compound, space group, method, result
YHf3N4, P63/mmc, r2SCAN, cell volume V (Z = 2) 195.7 Å³; volume per atom 12.23 Å³
V3SeS, Cmcm, r²SCAN+D3(BJ), cell volume 308.3 Å³; number of atoms in the cell 20
Ti₄Co₂In₅, P2/m, r2SCAN, unit cell volume (Z = 1) 197.4 Å³; volume per atom 17.95 Å³
LiAgSe, P6₃/mmc, HSE06, unit cell volume (Z = 2) 116.7 Å³; volume per atom 19.46 Å³
TaNi₅, P2/m, AM05, conventional cell volume (6 atoms) 67.81 Å³
La3Zn3Ge2SbO14, P321, r2SCAN, unit-cell volume (23 atoms) 314.6 Å³; volume per atom 13.68 Å³
La3NiAlSe7, P63, r2SCAN, cell volume V (24 atoms) 618.5 Å³; volume per atom 25.77 Å³
Cs2K3NaH4F2, C2, PBEsol, unit cell volume (24 atoms) 546.4 Å³
Al₂SSe₂, Cm, PBEsol, volume of the unit cell (10 atoms) 233.9 Å³
ScGaN₂, Cm, PBEsol, unit-cell volume (16 atoms) 197.4 Å³
TiMo₃, Immm, r2SCAN, volume of the conventional unit cell 124.9 Å³; number of atoms in the cell 8
Pt2O2(SeO3), P21/m, r²SCAN+rVV10, volume of the unit cell (Z = 2) 202.6 Å³; volume per atom 12.66 Å³
TiTa, P4/mmm, AM05, cell volume (Z = 1) 34.50 Å³
LiSmTe₂, R3̄m, r2SCAN, unit-cell volume (hexagonal axes) 360.2 Å³; number of formula units Z 3
Y3Sc2Al3O12, Ia-3d, rVV10, unit cell volume (160 atoms) 1930 Å³
InGa₂AlP₄, Pm, vdW-DF2, cell volume 192.2 Å³; number of formula units Z 1
HfAuCuZn, F-43m, rMS-RPBEl, volume of the unit cell 255.2 Å³; number of formula units Z 4
Ga₃P₂Sb, P4̄m2, r2SCAN, unit-cell volume (Z = 2) 274.5 Å³
CdHgS₂, P4̄m2, MS2, unit cell volume 102.9 Å³; number of atoms in the cell 4; volume per atom 25.72 Å³
RaIn₂I₈, C2/m, r²SCAN+rVV10, unit cell volume (Z = 2) 1039 Å³
Tm2NbCo2, Immm, r2SCAN, unit cell volume 185.4 Å³; number of atoms in the cell 10; volume per atom 18.54 Å³
Sr₂SeSO₂, Cc, PBE+D4, unit-cell volume 1042 Å³; number of formula units Z 8
α′-Ag₃In, -, CHGNet 0.3.0 (machine-learned potential), cell volume V 76.18 Å³; number of formula units Z 1
ZrTi₃O₈, P2, GFN1-xTB (tight binding), cell volume 116.8 Å³; number of atoms in the cell 12
K₃As₂Te₄, C2/c, r2SCAN, unit-cell volume 1458 Å³; number of atoms in the cell 36; volume per atom 40.51 Å³
Pb₂Sn₂HgS₅, Cm, PBEsol, volume of the unit cell 490.7 Å³; number of formula units Z 2; volume per atom 24.53 Å³
PbCdS2, P3m1, MACE-MPA-0 (machine-learned potential), unit cell volume (4 atoms) 123.1 Å³
TiTaAl₄, Amm2, MACE-MPA-0 (machine-learned potential), conventional cell volume (12 atoms) 190.1 Å³
GaAl₂B₂As₅, R3m, r2SCAN, "cell volume (hexagonal axes, 30 atoms) 574.4 Å³; volume per atom 19.15 Å³"
Cd₂YSi₂, I4/mmm, PET-MAD-S 1.6 (machine-learned potential), unit cell volume 204.0 Å³; number of formula units Z 2; volume per atom 20.40 Å³
HfZrTi₂O₈, Imm2, PET-OMat-S+D3(BJ) (machine-learned potential), unit-cell volume 278.4 Å³; number of formula units Z 2; volume per atom 11.60 Å³
SrCu2Al, P63/mmc, r2SCAN, unit cell volume (8 atoms) 168.9 Å³; volume per atom 21.11 Å³